Simulation summary

Q: What does r²SCAN + spin-orbit coupling give for monoclinic AsSSe (P2₁) (remark: The undoped crystal's own electrons and holes change the coefficient by 10 μV/K or more up to 10¹⁸ per cm³ at 900 K, and the second set's often at heavier doping and lower temperature too. Those values hang on the gap, and on giving electrons and holes the same relaxation time. r2SCAN usually makes a gap too narrow. HSE06 gives these bands a gap of 1.90 eV)?
A: The undoped Seebeck coefficient (best conducting, 900 K) is 256 μV/K, the undoped Seebeck coefficient (second, 900 K) is -271 μV/K and the undoped Seebeck coefficient (third, 900 K) is -351 μV/K.